First-principles data

Formula; Space group; Case; Functional; Remark; Result
amorphous zirconium aluminum silicon hafnium oxide (Zr₀.₆₃Al₀.₂₂Si₀.₀₈Hf₀.₀₇O₁.₈₉); -; -; r2SCAN+rVV10; a learned potential made the glass; volumetric mass density 5.13 g/cm3
tetragonal Ga₅GeNb₂; P4̄m2, tetragonal; H interstitial (Hᵢ); DFT-r2SCAN; -; "H binding energy (one added atom) -1.41 eV; V(host + one H atom) − V(host) 5.4 Å^3; ΔM_tot of the cell on adding one H atom 0.00 Bohr magnetons"
tetragonal BaGa₄; I4/mmm, tetragonal; (101)-oriented surface, terminated by half a plane of Ba, with Ga beneath; DFT-r2SCAN; -; electron work function 2.47 eV
tetragonal AlI₄Li; I4̄, tetragonal; -1.5% biaxial strain in the (100) plane; Hartree-Fock+SOC; -; atomic volume 51.0 A^3/atom
Pmc2₁ AlGaN₂ (100) [wurtzite (11-20)]/R3m MoS₂ (0001); -; -; r2SCAN+rVV10; -; "interface separation energy 0.382 J/m2; closest atomic contact across the interface 2.83 angstrom; interfacial dipole energy 0.145 eV"
double perovskite Ca₂CoO₆Te; -; (010)-oriented surface, O-terminated, with O beneath, from the bulk band edges; DFT-HSE06; -; surface EA 3.66 eV
4H-CSi; -; H interstitial neighboring an O dopant on a C site (Hᵢ–O_C); DFT-HSE06; -; "metastable (2+/3+) CTL above the VBM 1.45 eV; metastable (2+/3+) CTL below the CBM 1.69 eV; metastable (0/1+) CTL above the VBM 2.92 eV; metastable (0/1+) CTL below the CBM 0.22 eV; metastable (1-/0) CTL above the VBM 2.93 eV; metastable (1-/0) CTL below the CBM 0.21 eV"
tetragonal CSi₅; I4̄m2, tetragonal; -; DFT-r2SCAN; -; E_f 0.23 eV atom⁻¹